Calculations on YCaSe₂ [P6₃/mmc, No. 194] with DFT (PBEsol) yield a unit cell volume of 193.3 Å³, a number of formula units Z of 2 and a volume per atom of 24.16 Å³. Calculations on Ba(OH)Br·2H₂O [P4/nmm, No. 129] with r2SCAN+rVV10 yield a unit cell volume of 239.4 Å³, a number of formula units Z of 2 and a volume per atom of 11.97 Å³. With MEAM (force field), we obtain for Co₂Mn [P3̄m1, No. 164] a unit cell volume of 34.05 Å³ and a number of atoms in the cell of 3. Calculations on InGa3PSb3 [Cm] with DFT (PBEsol) yield a unit cell volume of 443.5 Å³ and a number of atoms in the cell of 16. Calculations on Pd₄W [R3̄m, No. 166] with r2SCAN-L yield a unit cell volume (hexagonal axes, Z = 3) of 230.6 Å³. With DFT (r2SCAN), we obtain for Sn₂Ag₃Ni₃ [R3̄m, No. 166] a unit cell volume (hexagonal axes, Z = 3) of 384.3 Å³. Calculations on AlV₄B₅ [Amm2, No. 38] with DFT (r2SCAN) yield a unit cell volume of 190.0 Å³ and a number of formula units Z of 2. With PW91, we obtain for AlBiO₃ [R3̄c, No. 167] a unit cell volume (hexagonal axes) of 334.5 Å³ and a number of atoms in the cell of 30. Calculations on YMn6Sn6 [P6/mmm] with TPSS yield a unit cell volume of 225.2 Å³ and a number of formula units Z of 1. Calculations on Sr2Ga3Al5 [P2] with PET-OMat-S (machine-learned potential) yield a unit cell volume (10 atoms) of 219.9 Å³. With DFT (PBE), we obtain for Al₂InSc₄N₇ [Cm, No. 8] a unit cell volume (Z = 2) of 305.5 Å³. Calculations on MoHf₂As₆ [C222, No. 21] with DFT (r2SCAN) yield a unit cell volume of 312.3 Å³ and a number of atoms in the cell of 18.